First-principles data

Cd$_{2}$MgS$_{2}$Te (Imm2, #44) was studied in PBEsol (remark: without LO-TO splitting), where its highest phonon wavenumber at q = 0 (without LO–TO splitting) equals 323 1/cm. Li$_{2}$Ti$_{2}$VN$_{5}$ (Cm, #8) was studied in r2SCAN, where its volumetric mass density equals 4.14 g/cm^3, its energy relative to competing phases equals 40 meV/atom and its atomisation energy per atom equals 5.45 eV per atom. Within r²SCAN+rVV10, La$_{2}$GaSe (Cmcm, #63) is found to have a shear modulus of 33.3 GPa, a Young's modulus (Y) of 85.1 GPa, a Poisson's ratio of 0.28, a volumetric mass density of 6.25 g/cm^3, a K of 63.8 GPa and a Ranganathan–Ostoja-Starzewski anisotropy index of 0.97. ZnAlInS$_{2}$Te$_{2}$ (C2, #5) was studied in r2SCAN, where its d$_{min}$(Zn–first shell) equals 2.377 Å and its longest Zn bond length in the first coordination shell equals 2.653 Å. KAs2 (C2/m) was studied in r²SCAN+rVV10 shifted to the HSE06 gap, where its calculated absorption threshold measured from the band-gap energy equals 0.56 eV, its direct optical absorption onset E$_{onset}$ at 10 μm⁻¹ equals 2.33 eV, its α at 589 nm (direct transitions only) equals 5.7 per μm and its theoretical maximum power conversion efficiency of a 0.5 μm thick solar cell from direct absorption equals 22.5 %. Ti$_{3}$MoCu$_{2}$ (P4/mmm, #123) was studied in PET-OMat-S (machine-learned potential), where its average volume per atom equals 15.0 Å^3/atom. Within r²SCAN with HSE06 band edges, a Eu$_{La}$ center in Ba$_{2}$LaAg$_{5}$S$_{6}$ (C2/m, #12) is found to have a transition level ε(0/1−) measured from the VBM of 0.56 eV and a transition level ε(0/1−) measured down from the CBM of 1.70 eV. Within r2SCAN, Pd$_{2}$AgSn (Fm-3m, #225) is found to have a real part of the dielectric function at 633 nm of -5.0 and an imaginary permittivity ε″ at 633 nm of 4.9.